Simulation summary

Co3Ru (P6_3/mmc, no. 194), double counting: fixed, bands: pbesol, kelvin: 600; PBEsol+DMFT at 600 K with a fixed double counting, paramagnetic; paramagnet's gap by DMFT: 0.0 eV; mass enhancement by DMFT: 1.79; electronic heat capacity coefficient γ by DMFT, per formula unit: 44.9 mJ/(mol K²); paramagnet's largest lasting local moment along one axis by DMFT: 0.56 μB; largest instantaneous local moment along one axis by DMFT: 1.59 μB
CoFe3 (P4/mmm, no. 123); PBEsol+DMFT at 600 K with a fixed double counting, paramagnetic; paramagnet's gap by DMFT: 0.0 eV; largest instantaneous local moment along one axis by DMFT: 2.52 μB; paramagnet's largest lasting local moment along one axis by DMFT: 2.13 μB